HfCoNiIn(110) surface (#216), 8.7 Å thick by DFT-HSE06 -> DOS within ~0.2 eV of EF 0.389 states/eV per atom, spin polarization ratio near the Fermi energy -10.78 %, largest single-site spin moment (m_max) 1.681 μB
Ni2HfGe2 (#139) by rVV10 -> DOS within ~0.2 eV of EF 0.580 states/eV per atom
Ni5Ag3 (#69) by DFT (LDA) -> DOS within ~0.2 eV of EF 1.517 states/eV per atom, spin polarization ratio near the Fermi energy -66.87 %, largest single-site spin moment (m_max) 0.490 μB
Hf4Cr2IrRh (#123) by DFT-r2SCAN -> DOS within ~0.2 eV of EF 0.508 states/eV per atom, spin polarization ratio near the Fermi energy -61.56 %, largest single-site spin moment (m_max) 1.899 μB
TaSe2F (#74) by DFT-HSE06 -> DOS within ~0.2 eV of EF 0.133 states/eV per atom
PbGeSi6 (#8) by DFT-PBEsol -> DOS within ~0.2 eV of EF 0.058 states/eV per atom
ordered Ge0.5Si0.5C (#160) by GFN1-xTB (tight binding) -> DOS within ~0.2 eV of EF 0.202 states/eV per atom
Ni5PbAs (#123) by DFT-r2SCAN -> DOS within ~0.2 eV of EF 0.635 states/eV per atom
Ag7Ni (#12) by DFT-r2SCAN -> DOS within ~0.2 eV of EF 0.383 states/eV per atom, polycrystalline shear modulus in the Voigt-Reuss-Hill approximation 30.56 GPa, Young's modulus (Voigt–Reuss–Hill average) 84.01 GPa, Voigt-Reuss-Hill Poisson ratio ν_VRH 0.374, polycrystalline longitudinal elastic wave velocity vl 3.845 km/s, transverse sound velocity vt of the polycrystalline aggregate 1.722 km/s
Ni5PTe2 (#139), with the lattice vectors of Ni5AsTe2 by r2SCAN+rVV10 -> DOS within ~0.2 eV of EF 0.642 states/eV per atom
V4TiC5 (R-3m), +2% biaxial strain in the (0001) plane by SCAN+rVV10 -> DOS within ~0.2 eV of EF 0.388 states/eV per atom
AuSi4Sb2 (#12), (001) biaxial strain, ε = +1% by DFT (LDA) -> DOS within ~0.2 eV of EF 0.376 states/eV per atom, total energy per atom referenced to zero strain 2.166 meV/atom, direction-averaged in-plane stress σip (positive for tension) 1.583 GPa
Ir2CuNi (#119) by DFT-PBEsol -> DOS within ~0.2 eV of EF 0.922 states/eV per atom, ⟨vF⟩ 3.123 10⁵ m/s, polycrystalline shear modulus in the Voigt-Reuss-Hill approximation 117.9 GPa, Young's modulus (Voigt–Reuss–Hill average) 311.8 GPa, single-crystal elastic constant C11 378.2 GPa, single-crystal elastic constant C12 247.1 GPa
PdPtAgAl (#139) by DFT-HSE06 -> DOS within ~0.2 eV of EF 0.210 states/eV per atom
MoCoSi (F-43m) by DFT (LDA) -> DOS within ~0.2 eV of EF 1.537 states/eV per atom, ⟨vF⟩ 1.857 10⁵ m/s, largest single-site spin moment (m_max) 0.001 μB
Be2Hf(11-20) surface (#191), 9.4 Å thick by TM -> DOS within ~0.2 eV of EF 0.944 states/eV per atom
Sc4AsSe3 (#139) by vdW-DF2 -> DOS within ~0.2 eV of EF 0.546 states/eV per atom
Ag5SnSb (#123) by vdW-DF3-opt1 -> DOS within ~0.2 eV of EF 0.290 states/eV per atom
Zr2V2C3Si (#44), with the lattice vectors of Zr2Ta2C3Si by DFT-HSE06 -> DOS within ~0.2 eV of EF 0.347 states/eV per atom
ZrTiCu (P4/mmm) by DFT-HSE06 -> DOS within ~0.2 eV of EF 0.386 states/eV per atom, polycrystalline shear modulus in the Voigt-Reuss-Hill approximation 56.71 GPa, Young's modulus (Voigt–Reuss–Hill average) 146.7 GPa, single-crystal elastic constant C11 200.2 GPa, single-crystal elastic constant C12 59.84 GPa, single-crystal elastic constant C13 95.87 GPa
ScAgCd2 (#225), with the lattice vectors of ScAgZn2 by rSCAN -> DOS within ~0.2 eV of EF 0.340 states/eV per atom, ⟨vF⟩ 6.323 10⁵ m/s
YPd2Ga, (100) film, about 7 Å thick by BEEF-vdW -> DOS within ~0.2 eV of EF 0.635 states/eV per atom
Nb3CrC3 (#160), +1.5% (0001) biaxial strain, out-of-plane dimension fixed by r2SCAN-L -> DOS within ~0.2 eV of EF 0.349 states/eV per atom
MoNi3 (#59), (010) biaxial strain, ε = +2.4% by SOGGA11 -> DOS within ~0.2 eV of EF 0.731 states/eV per atom
TlInS (Cmcm) by HISS -> DOS within ~0.2 eV of EF 0.113 states/eV per atom
SrYZn2Ga2 (#164) by DFT (LDA) -> DOS within ~0.2 eV of EF 0.378 states/eV per atom
W2Ir3Co3 (P-6m2) by MS0 -> DOS within ~0.2 eV of EF 0.405 states/eV per atom, spin polarization ratio near the Fermi energy 4.62 %, largest single-site spin moment (m_max) 1.393 μB
Cu3Sn (#194) by WC (remark: doubtful) -> DOS within ~0.2 eV of EF 0.291 states/eV per atom
Ti2NiCd5 (I4/mmm) by r2SCAN-L -> DOS within ~0.2 eV of EF 0.785 states/eV per atom
CaScAl6 (P4/mmm) by WC -> DOS within ~0.2 eV of EF 0.355 states/eV per atom
Sc2Co3Pt (#166) by PBEsol+SOC -> DOS within ~0.2 eV of EF 0.847 states/eV per atom, largest single-site spin moment (m_max) 1.185 μB, maximum absolute m_orb over all atomic sites 0.048 μB
SrCaPt2Ga (#44), -1.5% (010) biaxial strain, out-of-plane dimension fixed by DFT-PBEsol -> DOS within ~0.2 eV of EF 0.396 states/eV per atom, total energy per atom referenced to zero strain 5.835 meV/atom, direction-averaged in-plane stress σip (positive for tension) -2.933 GPa